Computed values

Zr2TiIr3 in Immm was studied in r²SCAN, where its calculated band gap in the presence of spin-orbit coupling equals 0.00 eV.
Within r²SCAN, Ga$_2$Nb$_2$Ta in P4/mbm, tetragonal is found to have a calculated band gap in the presence of spin-orbit coupling of 0.00 eV.
Ba2Mg3AgBi4 in P-4m2 was studied in r2SCAN+rVV10, where its calculated band gap in the presence of spin-orbit coupling equals 0.00 eV.
Within HSE, PtPdTe in C2/m, monoclinic is found to have a calculated band gap in the presence of spin-orbit coupling of 0.00 eV.
MoWTaTi in F$\bar{4}$3m, cubic was studied in r²SCAN, where its calculated band gap in the presence of spin-orbit coupling equals 0.00 eV.
RhY$_6$Te$_2$ in P$\bar{6}$2m, hexagonal was studied in r2SCAN+rVV10, where its calculated band gap in the presence of spin-orbit coupling equals 0.00 eV.
Zn$_5$AuLa$_6$ in Immm, orthorhombic was studied in r²SCAN, where its calculated band gap in the presence of spin-orbit coupling equals 0.00 eV.
IrNiCa$_2$N$_2$ in P4$_2$/mnm, tetragonal was studied in HSE, where its calculated band gap in the presence of spin-orbit coupling equals 0.00 eV.
Within r²SCAN, Ga$_3$Ir$_2$Sr$_3$ in Cmcm, orthorhombic is found to have a calculated band gap in the presence of spin-orbit coupling of 0.00 eV.
NaBiNb4O4F16 in C2 was studied in r2SCANh, where its calculated band gap in the presence of spin-orbit coupling equals 5.16 eV, its volumetric mass density equals 4.17 g/cm3 and its energy relative to competing phases equals 42 meV/atom.
YLaSb in I4/mmm, tetragonal was studied in r2SCAN+rVV10, where its calculated band gap in the presence of spin-orbit coupling equals 0.00 eV.
A random solid solution of GaP$_{1-x}$As$_x$ (x = 0.509) in F$\bar{4}$3m, cubic was studied in HSE, where its calculated band gap in the presence of spin-orbit coupling equals 1.95 eV and its calculated band gap bowing parameter equals 0.15 eV.
β-LaSc3(BO3)4 in R32 was studied in HSE, where its calculated band gap in the presence of spin-orbit coupling equals 5.90 eV.
PtPd$_4$Mn$_3$ in Cmmm, orthorhombic was studied in r²SCAN, where its calculated band gap in the presence of spin-orbit coupling equals 0.00 eV.
PbPdLi$_2$ in F$\bar{4}$3m, cubic was studied in r²SCAN, where its calculated band gap in the presence of spin-orbit coupling equals 0.00 eV.
Sn$_4$Ga$_2$Sr in Cmmm, orthorhombic was studied in r²SCAN, where its calculated band gap in the presence of spin-orbit coupling equals 0.00 eV.
Within HSE, a random solid solution of Sn(O$_{1-x}$Te$_x$)$_2$ (x = 0.021) in P4$_2$/mnm, tetragonal is found to have a calculated band gap in the presence of spin-orbit coupling of 1.11 eV.
Y₄TeSeS₂ in P2/m, no. 10 was studied in r²SCAN, where its calculated band gap in the presence of spin-orbit coupling equals 0.00 eV.
Within HSE, titanium tritelluride (TiTe$_3$) in Cmcm, orthorhombic is found to have a calculated band gap in the presence of spin-orbit coupling of 0.00 eV.
Within r²SCAN, Ir$_5$FeW$_4$ in P4/mmm, tetragonal is found to have a calculated band gap in the presence of spin-orbit coupling of 0.00 eV.
PtRu$_2$Hf$_3$ in P4/mmm, tetragonal was studied in r²SCAN, where its calculated band gap in the presence of spin-orbit coupling equals 0.00 eV.
Within HSE, a random solid solution of HgS$_{1-x}$Te$_x$ (x = 0.262) in P3$_2$21, trigonal is found to have a calculated band gap in the presence of spin-orbit coupling of 1.69 eV, a calculated smallest direct gap of 1.82 eV and a calculated band gap bowing parameter of 1.11 eV.
PtNi$_4$Hf in F$\bar{4}$3m, cubic was studied in r²SCAN, where its calculated band gap in the presence of spin-orbit coupling equals 0.00 eV.
Al$_{16}$Bi$_7$AsSe$_{32}$ in I4, tetragonal was studied in HSEsol, where its calculated band gap in the presence of spin-orbit coupling equals 2.10 eV, its volumetric mass density equals 5.04 g/cm3 and its energy relative to competing phases equals 7 meV/atom.
A random alloy of Sb2S2.688Se0.312 in Pnma was studied in HSE, where its calculated band gap in the presence of spin-orbit coupling equals 1.73 eV, its calculated smallest direct gap equals 1.91 eV and its calculated band gap bowing parameter equals 0.25 eV.
Mn$_2$CuAc$_3$O$_9$ in P$\bar{3}$m1, trigonal was studied in r2SCAN+U, where its calculated band gap in the presence of spin-orbit coupling equals 0.00 eV.
NaTlAs4O12 in C2/m was studied in HSE, where its calculated band gap in the presence of spin-orbit coupling equals 3.18 eV.
PtLa$_8$As$_3$Te$_4$ in R$\bar{3}$m, rhombohedral was studied in r2SCAN+rVV10, where its calculated band gap in the presence of spin-orbit coupling equals 0.00 eV.
SrMgCuSn2 in I-4m2 was studied in r²SCAN, where its calculated band gap in the presence of spin-orbit coupling equals 0.00 eV.
Within HSE, a random alloy of GaSb0.489P0.511 in F-43m is found to have a calculated band gap in the presence of spin-orbit coupling of 1.20 eV, a calculated band gap bowing parameter of 2.22 eV and an optical bowing coefficient including spin–orbit interaction of 2.30 eV.
Within HSE, Sn$_2$ZnAs$_3$ in Cc, monoclinic is found to have a calculated band gap in the presence of spin-orbit coupling of 0.00 eV.
Within HSE, a random solid solution of Sr$_x$Ba$_{1-x}$TiO$_3$ (x = 0.905) in Pm$\bar{3}$m, cubic is found to have a calculated band gap in the presence of spin-orbit coupling of 3.53 eV, a calculated smallest direct gap of 3.99 eV and a calculated band gap bowing parameter of -2.53 eV.